First-principles data

[r²SCAN + spin-orbit coupling] Rb2FeIF6 (I4/mmm): magnetocrystalline anisotropy K = -0.68 MJ/m³
[r²SCAN + spin-orbit coupling] K2LiCrH6 (P-3m1, trigonal): magnetocrystalline anisotropy K = -0.070 MJ/m³, magnetocrystalline anisotropy energy = -0.061 meV per magnetic atom
[r²SCAN + spin-orbit coupling] C13H12MnN8 (P-1, triclinic): magnetocrystalline anisotropy K = 0.016 MJ/m³, magnetocrystalline anisotropy energy = 0.034 meV per magnetic atom
[r²SCAN + spin-orbit coupling] Fe3Pt4Ag (P4/mmm, tetragonal): magnetocrystalline anisotropy K = 4.87 MJ/m³, magnetocrystalline anisotropy energy = 1.2 meV per magnetic atom, magnetic anisotropy field HK = 11 T, κ (magnetic hardness) = 2.23, theoretical limit of the magnetic energy product (BH)_max = 244 kJ/m³, total spin magnetisation (μ₀M_spin) = 1.11 T
[r²SCAN + spin-orbit coupling] Ta5Mo4Fe (P4/mmm, tetragonal): magnetocrystalline anisotropy K = 2.19 MJ/m³, magnetocrystalline anisotropy energy = 2.2 meV per magnetic atom
[r²SCAN + spin-orbit coupling] Cs2RbCrCl6 (Fm-3m, cubic): magnetocrystalline anisotropy K = -0.0045 MJ/m³, magnetocrystalline anisotropy energy = -0.0088 meV per magnetic atom
[r²SCAN + spin-orbit coupling] Sr2MnGe2O7 (P-421m): magnetocrystalline anisotropy K = 0.038 MJ/m³, magnetocrystalline anisotropy energy = 0.044 meV per magnetic atom
[r²SCAN + spin-orbit coupling] BaMn3Ge2 (P6_3/mmc, hexagonal): magnetocrystalline anisotropy K = 0.80 MJ/m³, magnetocrystalline anisotropy energy = 0.21 meV per magnetic atom, magnetic anisotropy field HK = 6.2 T, κ (magnetic hardness) = 3.08, theoretical limit of the magnetic energy product (BH)_max = 21 kJ/m³, total spin magnetisation (μ₀M_spin) = 0.33 T
[r²SCAN + spin-orbit coupling] CaRuO3 (R-3, rhombohedral): magnetocrystalline anisotropy K = -11.0 MJ/m³, magnetocrystalline anisotropy energy = -4.3 meV per magnetic atom